Computed values

When AlSbSrTe4 (space group Pmma) is calculated with r2SCAN meta-GGA, the crystallographic density Dx is 4.84 g/cm³ and the E_coh per atom is 3.15 eV per atom.
When CHf2N (space group P4/mmm) is calculated with DFT (PBEsol), the crystallographic density Dx is 13.46 g/cm³, the mean NN distance is 2.277 Å, the a-axis length is 3.221 Å, the c-axis length is 4.557 Å and the mean distance d_avg of the 6 nearest atoms from the Hf site is 2.278 Å.
We ran r²SCAN+rVV10 on AuClTe2 (space group Cmcm) and found that its crystallographic density Dx is 7.59 g/cm³, its energy relative to competing phases is -48 meV per atom, its E_coh per atom is 2.88 eV per atom and its density of states at the Fermi energy is 0.06 per eV per atom.
When CLa2Se (space group R-3m) is calculated with r2SCAN meta-GGA, the crystallographic density Dx is 6.15 g/cm³, the energy relative to competing phases is 57 meV per atom and the E_coh per atom is 5.73 eV per atom.
We ran r2SCAN meta-GGA on tungsten(V) oxytribromide (WOBr3) (space group Immm) and found that its crystallographic density Dx is 5.41 g/cm³, its energy relative to competing phases is -9 meV per atom and its E_coh per atom is 4.05 eV per atom. In experiments on WOBr3 (phase not stated), the density is 5.87 g/cm³.
When C2LaMn (space group Amm2) is calculated with r2SCAN meta-GGA, the crystallographic density Dx is 6.18 g/cm³, the energy relative to competing phases is 4 meV per atom, the E_coh per atom is 5.89 eV per atom and the density of states at the Fermi energy is 0.23 per eV per atom.
We ran r2SCAN meta-GGA on CdIr2Se4 (space group Fd-3m) (spin-unpolarized) and found that its crystallographic density Dx is 8.74 g/cm³ and its E_coh per atom is 4.11 eV per atom.
When potassium tetrafluoroferrate(III) (KFeF4) (space group Cmcm) is calculated with DFT (PBE), the crystallographic density Dx is 2.95 g/cm³, the energy relative to competing phases is -24 meV per atom and the E_coh per atom is 4.21 eV per atom.
We ran r²SCAN+rVV10 on H6KRbV2 (space group P-6m2) and found that its crystallographic density Dx is 2.58 g/cm³ and its E_coh per atom is 2.90 eV per atom.
We ran r2SCAN meta-GGA on NNa3O3 (space group Amm2) and found that its crystallographic density Dx is 2.34 g/cm³, its energy relative to competing phases is 55 meV per atom and its E_coh per atom is 3.45 eV per atom. Experiment gives NNa3O3 (anti-perovskite type, Pm-3m) a density of 2.2 g/cm³ (measured density).
When H5Mg2Rh (space group P4/nmm) is calculated with r²SCAN+rVV10, the crystallographic density Dx is 3.68 g/cm³, the energy relative to competing phases is -45 meV per atom and the E_coh per atom is 3.03 eV per atom.
When alpha-bismuth triselenide is calculated with rev-vdW-DF2, the crystallographic density Dx is 7.49 g/cm³ and the energy relative to competing phases is -69 meV per atom. As measured, it has a density of 7.51 g/cm³ (tetradymite).
When Ba(N3)2 (space group P21/m) is calculated with r2SCAN meta-GGA, the crystallographic density Dx is 3.23 g/cm³, the energy relative to competing phases is 58 meV per atom and the E_coh per atom is 4.63 eV per atom. In experiments on Ba(N3)2 (P21/m), the density is 3.22 g/cm³.
We ran DFT (PBE) on B2DyPt3 (space group P6/mmm) and found that its crystallographic density Dx is 14.96 g/cm³, its energy relative to competing phases is 216 meV per atom and its density of states at the Fermi energy is 0.55 per eV per atom.
We ran r²SCAN+rVV10 on RuOCl2F (space group P42/mnm) and found that its crystallographic density Dx is 3.62 g/cm³ and its E_coh per atom is 3.71 eV per atom.
We ran r2SCAN meta-GGA on IrSiU (space group Pnma) and found that its crystallographic density Dx is 13.84 g/cm³, its E_coh per atom is 6.60 eV per atom and its density of states at the Fermi energy is 0.45 per eV per atom.
We ran r2SCAN meta-GGA on BiGa3Hf2 (space group Cmcm) and found that its crystallographic density Dx is 10.92 g/cm³, its energy relative to competing phases is 66 meV per atom, its E_coh per atom is 4.32 eV per atom and its density of states at the Fermi energy is 0.28 per eV per atom.
When La2TcO5 (space group P21/m) is calculated with r2SCAN meta-GGA, the crystallographic density Dx is 5.70 g/cm³ and the E_coh per atom is 6.36 eV per atom.
We ran DFT (PBE) on F7TbZr (space group P2_1/m) and found that its crystallographic density Dx is 4.36 g/cm³ and its energy relative to competing phases is -17 meV per atom.
We ran r2SCAN meta-GGA on gallium orthophosphate (GaPO4) (space group Imma) and found that its crystallographic density Dx is 3.90 g/cm³, its energy relative to competing phases is 45 meV per atom and its E_coh per atom is 5.20 eV per atom. Measurements on GaPO4 (P3121) find a density of 3570 kg/m³.
When Cs2PtTe (space group P-3m1) is calculated with r²SCAN+rVV10, the crystallographic density Dx is 5.95 g/cm³, the energy relative to competing phases is 283 meV per atom and the E_coh per atom is 3.20 eV per atom.
We ran r²SCAN+rVV10 on C3O2TaTi3 (space group P3m1) and found that its crystallographic density Dx is 6.68 g/cm³, its energy relative to competing phases is 111 meV per atom, its E_coh per atom is 7.44 eV per atom and its density of states at the Fermi energy is 0.17 per eV per atom.
When Ba2Si5N8 (space group R3m) is calculated with r2SCAN meta-GGA, the crystallographic density Dx is 4.35 g/cm³, the energy relative to competing phases is 66 meV per atom and the E_coh per atom is 5.69 eV per atom.
We ran r2SCAN meta-GGA on Ni6SiTi (space group Fm-3m) and found that its crystallographic density Dx is 8.17 g/cm³, its energy relative to competing phases is 48 meV per atom, its E_coh per atom is 5.06 eV per atom and its density of states at the Fermi energy is 0.25 per eV per atom.